When spinel cobalt(II) chromite in Fd-3m is calculated with DFT-r2SCAN, the modulus of rigidity is 83 GPa and the modulus of elasticity is 218 GPa.
When C12H19NO4 in P21 is calculated with r2SCAN+rVV10, the computed minimum direct band gap is 4.60 eV.
We ran DFT-HSE06 on Al4AsSb3 in I-42m and found that its computed lowest direct band-gap energy E_dir is 1.675 eV.
We ran r2SCAN+rVV10 on Al(110) with an YScO3(001) overlayer (remark: an idealized interface; this method failed its lab check) and found that its ion-clamped inverse interfacial capacitance Ci⁻¹ is 0.4 m²/F and its interface contribution to EOT (frozen ions) is 0.1 angstrom.
When the (021) face of Sn2B2O7 in C2/m is calculated with DFT-r2SCAN, the surface energy per unit area is 0.91 J/m².
We ran DFT-r2SCAN on BaPd2GaSb in P4/nmm and found that its number of 5p electrons per barium atom in filled states is 6.0, its occupied Ba 5p band centre relative to EF is -13.31 eV, its number of 4d electrons per palladium atom in filled states is 9.4, its occupied Pd 4d band centre relative to EF is -3.08 eV, its number of 4s electrons per gallium atom in filled states is 1.4 and its occupied Ga 4s band centre relative to EF is -6.24 eV.
When Zn2Ba2F9 in Pnma is calculated with DFT-r2SCAN, the Ba 5d partial density of states at the Fermi level per eV per Ba atom is 0.009, the Zn 3d partial density of states at the Fermi level per eV per Zn atom is 0.56 and the F 2p partial density of states at the Fermi level per eV per F atom is 0.28.
We ran HSE06 + spin-orbit coupling on holes in LaInO3 in P63/mmc and found that its Seebeck coefficient at 600 K and a carrier concentration of 1e+18 cm⁻³ is 867 uV/K, its Seebeck coefficient at 600 K and a carrier concentration of 1e+19 cm⁻³ is 668 uV/K, its Seebeck coefficient at 600 K and a carrier concentration of 1e+20 cm⁻³ is 470 uV/K and its Seebeck coefficient at 600 K and a carrier concentration of 1e+21 cm⁻³ is 270 uV/K.